When Y6Rh2Te3S (C2/m) is calculated with r2SCAN+rVV10 (remark: metallic, and in good metals electrons carry most of the heat), the bulk modulus divided by modulus of rigidity is 2.00, the P-wave velocity V<sub>P</sub> is 4.42 km s⁻¹, the transverse speed of sound is 2.42 km s⁻¹, the v<sub>m</sub> is 2.70 km s⁻¹, the Debye characteristic temperature is 271 K and the κ<sub>min</sub> is 0.59 W m⁻¹ K⁻¹.
When intermetallic BaIn<sub>3</sub>Ga (I4mm, no. 107) is calculated with DFT (r2SCAN) (remark: metallic, and in good metals electrons carry most of the heat), the bulk modulus divided by modulus of rigidity is 1.80, the P-wave velocity V<sub>P</sub> is 3.38 km s⁻¹, the transverse speed of sound is 1.91 km s⁻¹, the v<sub>m</sub> is 2.13 km s⁻¹, the Debye characteristic temperature is 208 K and the κ<sub>min</sub> is 0.43 W m⁻¹ K⁻¹.
When BaTiP<sub>2</sub>O<sub>8</sub> (P-3m1, no. 164) is calculated with DFT (r2SCAN), the bulk modulus divided by modulus of rigidity is 2.00, the P-wave velocity V<sub>P</sub> is 6.03 km s⁻¹, the transverse speed of sound is 3.30 km s⁻¹, the v<sub>m</sub> is 3.68 km s⁻¹, the Debye characteristic temperature is 454 K and the κ<sub>min</sub> is 1.2 W m⁻¹ K⁻¹.
When the tantalum niobium iron boride TaNbFe<sub>2</sub>B<sub>2</sub> (Amm2, no. 38) is calculated with DFT (r2SCAN) (remark: metallic, and in good metals electrons carry most of the heat), the bulk modulus divided by modulus of rigidity is 1.58, the P-wave velocity V<sub>P</sub> is 6.62 km s⁻¹, the transverse speed of sound is 3.87 km s⁻¹, the v<sub>m</sub> is 4.29 km s⁻¹, the Debye characteristic temperature is 566 K and the κ<sub>min</sub> is 1.6 W m⁻¹ K⁻¹.